DFT results

crystal; space group; case; theory; remark; result; lab value
trigonal intermetallic Ag₂CuAl; P3m1; -; GGA-PBEsol; -; "lowest zone-center optical phonon frequency (negative if imaginary) 60.24 cm⁻¹; phonon-induced electrical resistivity parallel to the basal plane at 300 K 6.581 μΩ·cm; 300 K lattice-scattering resistivity along c 6.669 μΩ·cm; λ_ep 0.289; mean free path of electrons at 300 K 16.98 nm"; -
face-centered tetragonal indium; -; -; LDA; -; DOS within ~0.4 eV of E_F 0.410 states/eV per atom; -
hawleyite (cadmium sulfide); -; -; GGA-PBE; -; calculated band-gap energy 0.96 eV; band gap 2.42 eV (sphalerite, 298 K)
purple plague (AuAl₂); Fm-3m; +2% biaxial strain in the (001) plane; EAM (force field); -; "E(ε) − E(0) -3.388 meV atom⁻¹; mean in-plane stress σ_∥ (positive = tensile) -1.026 GPa"; -
hexagonal scandium vanadium carbide (ScVC₂); P-6m2; -; r²SCAN; -; "D_calc 4.67 g/cm3; E_compound − E_competing phases 18 meV atom⁻¹; cohesion energy 6.61 eV atom⁻¹; N(E_F) 0.37 per eV per atom"; -
orthorhombic cobalt nickel silicide (Co₃NiSi₈); Cmmm; +1% biaxial strain in the (001) plane; LDA; -; "d_max from Co to its first coordination shell 2.312 Å; strain perpendicular to the (001) plane -0.849 %"; -
cubic radium zirconium oxide (RaZrO₃); Pm-3m; -; PBEsol, fully quasi-harmonic; -; average linear CTE at 300 K from full quasi-harmonic PBEsol calculations 7.4 10⁻⁶/K; -
orthorhombic intermetallic K₂AuBi; Cmcm; -; r2SCAN+rVV10, averaged at 300 K; -; direction-averaged hole mass 1.47 mₑ; -
Zr4IrCu; I422; -; PBEsol with the coupling to phonons; -; Sommerfeld coefficient 31.73 mJ/(mol K²); -
monoclinic beryllium gallium oxide (BeGa₂O₄); Pm; -; HSE; -; calculated minimum direct band gap 4.24 eV; -
orthorhombic SnAc₂Te₄Se₃; Cmcm; -; r2SCAN+rVV10; -; enthalpy of formation -1.26 eV atom⁻¹; -
Pt6BeHg2; P-3m1; -; r²SCAN; -; "D_calc 18.15 g/cm3; E_compound − E_competing phases 154 meV atom⁻¹; cohesion energy 4.40 eV atom⁻¹; N(E_F) 0.78 per eV per atom"; -
monoclinic intermetallic Pr₂Co₂Al; C2/c; -; GGA-PBE; -; enthalpy of formation -0.22 eV atom⁻¹; -
cubic scandium technetium silicide (ScTc₂Si); Fm-3m; -; r²SCAN; -; magnetization M 0.44 μB/atom; -
tetragonal intermetallic CoZn; P4/mmm; -; r²SCAN; -; "D_calc 8.55 g/cm3; cohesion energy 3.09 eV atom⁻¹; N(E_F) 0.35 per eV per atom"; -
tetragonal intermetallic RhPtAgAl₃; P4mm; on the lattice of RhPtNiAl3; r²SCAN; -; DOS within ~0.2 eV of E_F 0.334 states/eV per atom; -
MoSi2-type Al₂Os; -; -; PET-OMAD-S (machine-learned potential); -; V/N 13.8 Å³ per atom; -
Sn4As3; R-3m; -; r²SCAN; -; "D_calc 6.53 g/cm3; E_compound − E_competing phases 14 meV atom⁻¹; cohesion energy 3.15 eV atom⁻¹; N(E_F) 0.28 per eV per atom"; -
tetragonal intermetallic NiOsAl₂; P4/mmm; -; GGA-PBEsol; -; V/N 12.7 Å³ per atom; -
monoclinic rubidium sodium zinc telluride (RbNaZnTe₂); C2/m; -; r2SCAN, of the electrons alone; -; "birefringence 0.415; refr. index 2.069"; -
orthorhombic MnLi₂TeSe; I2₁2₁2₁; -; r²SCAN; -; "D_calc 3.79 g/cm3; cohesion energy 3.29 eV atom⁻¹"; -
rhombohedral intermetallic KScPt₂; R-3m; -; r²SCAN; -; calculated band-gap energy 0.00 eV; -
monoclinic cesium indium telluride (CsInTe₃); P2₁/c; -; r2SCAN+rVV10; the crystal is unstable; energy release (−ΔE) on reactive uptake of O₂ 4.85 eV per molecule; -
NaCl-type barium telluride; -; +2% biaxial strain in the (001) plane, other dimensions held; GGA-PBEsol; -; "hole eff. mass (directional harmonic avg.) 0.365 mₑ; E(ε) − E(0) 7.598 meV atom⁻¹; mean in-plane stress σ_∥ (positive = tensile) 1.529 GPa"; -